DFT results

According to DFT (r2SCAN), TiGe in Cmcm has a magnetic moment of 0.00 μB/formula unit.

According to DFT (r2SCAN), L12 Ru3Nb has a magnetic moment of 0.00 μB/formula unit.

According to DFT (r2SCAN), Cu3Au-type Ir3V has a magnetic moment of 0.00 μB/formula unit.

According to DFT (r2SCAN), Pd6BaK in P-6m2 (remark: the magnetic order is undecided) has a magnetic moment of 0.19 μB/formula unit.

At the r2SCAN+U level, Al2Sc4FeCu5O13 in P-6m2 shows a magnetic moment of 0.00 μB/formula unit.

According to DFT (PBE), HfCaGeO5 in C2/c has a magnetic moment of 0.00 μB/formula unit.

At the r2SCAN+rVV10 level, Li2TaN2 in P-3m1 shows a magnetic moment of 0.00 μB/formula unit.

At the hybrid DFT (HSE06) level, CuSm3GeS7 in P6_3 (remark: 4f moments left out) shows a magnetic moment of 0.00 μB/formula unit.

At the r2SCAN+rVV10 level, SrRb4I6 in R-3c shows a magnetic moment of 0.00 μB/formula unit.

At the DFT (PBE) level, MgSb2O6 in P4_2/mnm shows a magnetic moment of 0.00 μB/formula unit.

At the BEEF-vdW level, Al4Co5Ti3 in Pmm2 (remark: another spin order may be lower) shows a magnetic moment of 0.90 μB/formula unit.

According to DFT (r2SCAN), Pt12RhNi3 in P4/mmm has a magnetic moment of 7.38 μB/formula unit.

According to DFT (r2SCAN), Sn5Au6 in C2/c has a magnetic moment of 0.00 μB/formula unit.

At the r2SCAN+U level, Li3CrO4 in Pmn21 shows a magnetic moment of 1.00 μB/formula unit.

According to DFT (r2SCAN), InHf3N in Cmcm has a magnetic moment of 0.00 μB/formula unit.

According to r2SCAN+U+rVV10, CrMn2SbS6 in C2/m has a magnetic moment of 11.0 μB/formula unit.

At the DFT (r2SCAN) level, Ce15BiO32 in Im-3m (remark: the magnetic order is undecided) shows a magnetic moment of 0.98 μB/formula unit.

According to optB88-vdW, EuB6 in Pm-3m has a magnetic moment of 6.84 μB/formula unit.

At the vdW-DF-cx level, SnSe in Cmc2_1 shows a magnetic moment of 0.00 μB/formula unit.

At the DFT (r2SCAN) level, Zn2Se4O9 in P-1 shows a magnetic moment of 0.00 μB/formula unit.

According to r2SCAN+rVV10, Ga2GeSb in Amm2 has a magnetic moment of 0.00 μB/formula unit.

At the WC level, Pt2Fe5Cu in Cmmm (remark: another spin order may be lower) shows a magnetic moment of 14.92 μB/formula unit.

At the DFT (r2SCAN) level, TiHfF6 in Fm-3m (remark: other calculations of this phase find no net moment) shows a magnetic moment of 2.0 μB/formula unit.

According to hybrid DFT (HSE06), NdP5 in P21/m (remark: other calculations of this phase find no net moment) has a magnetic moment of 3.01 μB/formula unit.